Simulation summary

rhombohedral LaSrTe2 in R-3m | DFT-r2SCAN | net magnetic moment μ: 0.00 μB per atom
hexagonal Al3CrLa2 in P63/mmc | DFT-r2SCAN | net magnetic moment μ: 0.00 μB per atom